barium fluoride (110) (Fm3̄m) on a Cu₂CdGeTe₄(110) (I4̄2m) substrate | r2SCAN+rVV10 | interfacial work of separation: 0.453 J/m² | shortest interfacial contact distance: 2.00 Å | interface dipole: -1.49 eV